- Li3TiV4O8 (C2/m): r2SCAN+U energy above the convex hull 8 meV/atom, mass density 4.49 g/cc
- NiCoFeO4 (Imma, No. 74): r2SCAN+U energy above the convex hull 12 meV/atom, mass density 5.73 g/cc
- CeNi(BO3)2 (R-3): r2SCAN+U energy above the convex hull 28 meV/atom, mass density 4.95 g/cc
- Cm2O2Se (P-3m1, No. 164): DFT (r2SCAN) energy above the convex hull 0.0 meV/atom, cohesive energy of the solid 6.34 eV/atom, mass density 10.68 g/cc, total moment μ_tot 0.00 μB per formula unit, energy of formation including the spin-orbit interaction -3.164 eV/atom
- Ba4Au3Ge5 (P-6m2, No. 187): DFT (r2SCAN) energy above the convex hull 69 meV/atom, cohesive energy of the solid 3.83 eV/atom, mass density 7.35 g/cc, energy of formation including the spin-orbit interaction -0.685 eV/atom
- MgMnZrS4 (Imma, No. 74): DFT (r2SCAN) energy above the convex hull 45 meV/atom, cohesive energy of the solid 4.73 eV/atom, mass density 3.29 g/cc
- BaInMoF6 (P-3, No. 147): r2SCAN+U energy above the convex hull 111 meV/atom, mass density 4.82 g/cc
- Ba2Np3S8 (C2/m): r2SCAN+rVV10 energy above the convex hull 79 meV/atom, cohesive energy of the solid 5.39 eV/atom, mass density 5.21 g/cc
- CsK2MnBr5 (I4/mcm, No. 140): r2SCAN+U+rVV10 energy above the convex hull 23 meV/atom, mass density 3.67 g/cc
- CuPSe4 (C2/c, No. 15): r2SCAN+rVV10 energy above the convex hull 45 meV/atom, cohesive energy of the solid 3.15 eV/atom, mass density 4.21 g/cc
- Ba3Ca(CN2)N2 (Pnma, No. 62): DFT (r2SCAN) energy above the convex hull 1 meV/atom, cohesive energy of the solid 4.71 eV/atom, mass density 4.64 g/cc
- CsTlTiO3 (Cmcm, No. 63): DFT (r2SCAN) energy above the convex hull 2 meV/atom, cohesive energy of the solid 5.01 eV/atom, mass density 5.92 g/cc, energy of formation including the spin-orbit interaction -2.325 eV/atom
- C10H12CuN2O8S2 (P21/c, No. 14): r2SCAN+rVV10 energy above the convex hull 223 meV/atom, cohesive energy of the solid 4.72 eV/atom, mass density 2.03 g/cc
- KTlRuO4 (P-1): r2SCAN+rVV10 energy above the convex hull 52 meV/atom, cohesive energy of the solid 4.28 eV/atom, mass density 5.88 g/cc, energy of formation including the spin-orbit interaction -1.204 eV/atom
- CsOsH2Br8 (P-1, No. 2): r2SCAN+rVV10 energy above the convex hull 4 meV/atom, cohesive energy of the solid 2.72 eV/atom, mass density 4.76 g/cc, energy of formation including the spin-orbit interaction -0.564 eV/atom
- Na2Sn(OH)6 (R-3, No. 148): r2SCAN+rVV10 energy above the convex hull 8 meV/atom, cohesive energy of the solid 3.91 eV/atom, mass density 3.19 g/cc, energy of formation including the spin-orbit interaction -1.456 eV/atom; vs observed: density 3 g/cm³ (hexagonal, single crystal)
- RbGaAl2I8 (P-3): r2SCAN+rVV10 energy above the convex hull 16 meV/atom, cohesive energy of the solid 2.77 eV/atom, mass density 4.07 g/cc, energy of formation including the spin-orbit interaction -0.842 eV/atom
- Rb2Li2PuSe4 (C2/m, No. 12): r2SCAN+rVV10 energy above the convex hull 0.0 meV/atom, cohesive energy of the solid 3.71 eV/atom, mass density 5.08 g/cc, energy of formation including the spin-orbit interaction -1.564 eV/atom
- C16H24CoN2O14S2 (P-1, No. 2): r2SCAN+rVV10 energy above the convex hull 266 meV/atom, cohesive energy of the solid 4.57 eV/atom, mass density 1.76 g/cc
- TlOsTaO6 (Cm): DFT (r2SCAN) energy above the convex hull 37 meV/atom, cohesive energy of the solid 5.75 eV/atom, mass density 8.12 g/cc, energy of formation including the spin-orbit interaction -1.822 eV/atom
- C6H8CdCl2N2 (P21/m, No. 11): r2SCAN+rVV10 energy above the convex hull 137 meV/atom, cohesive energy of the solid 4.46 eV/atom, mass density 2.24 g/cc
- PbPtTeO6 (P-31c): DFT (r2SCAN) energy above the convex hull 0.0 meV/atom, cohesive energy of the solid 4.13 eV/atom, mass density 8.02 g/cc, energy of formation including the spin-orbit interaction -1.006 eV/atom
- RbLiTlF5 (C2/c, No. 15): DFT (r2SCAN) energy above the convex hull 36 meV/atom, cohesive energy of the solid 3.66 eV/atom, mass density 4.68 g/cc, energy of formation including the spin-orbit interaction -2.542 eV/atom
- La3ONS2 (C2/m, No. 12): DFT (r2SCAN) energy above the convex hull 4 meV/atom, cohesive energy of the solid 6.27 eV/atom, mass density 5.24 g/cc